Calculated properties

r²SCAN, of the electrons alone, at long wavelengths run on ScTaS₄ (space group P2/c) finished: birefringence = 0.848, refractive index = 2.981